Simulation summary

hexagonal BaMnCO₃F₂ (P6₃/m), substitutional Sr impurity at the Ba site (Sr(Ba)), 1 in 6 by BEEF-vdW (remark: doubtful: it includes the strain energy of another functional's geometry) -> substitution energy 0.5 eV